Simulation summary

| Formula | Space group | Theory | Result |
|---|---|---|---|
| Ni2PdGa | P4/mmm | DFT-r2SCAN | electrons per atom (filled shells, Ni 3d) 8.8; band centre from the Fermi level (filled shells, Ni 3d) -1.71 eV; electrons per atom (filled shells, Pd 4d) 9.3; band centre from the Fermi level (filled shells, Pd 4d) -3.74 eV; electrons per atom (filled shells, Ga 4s) 1.3; band centre from the Fermi level (filled shells, Ga 4s) -7.09 eV |
| ruthenarsenite (RuAs) | - | DFT-r2SCAN | electrons per atom (filled shells, Ru 4d) 7.4; band centre from the Fermi level (filled shells, Ru 4d) -2.63 eV; electrons per atom (filled shells, As 4s) 1.5; band centre from the Fermi level (filled shells, As 4s) -12.13 eV; electrons per atom (filled shells, As 4p) 3.3; band centre from the Fermi level (filled shells, As 4p) -4.67 eV |
| In3Bi2 | C2/c | r2SCAN+rVV10 | electrons per atom (filled shells, In 5s) 1.4; band centre from the Fermi level (filled shells, In 5s) -4.85 eV; electrons per atom (filled shells, In 5p) 1.7; electrons per atom (filled shells, Bi 6s) 1.7; band centre from the Fermi level (filled shells, Bi 6s) -10.72 eV; electrons per atom (filled shells, Bi 6p) 3.2 |
| Pd₉Au₂In | P4/mmm | DFT-r2SCAN | electrons per atom (filled shells, In 5p) 1.9; band centre from the Fermi level (filled shells, In 5p) -3.66 eV |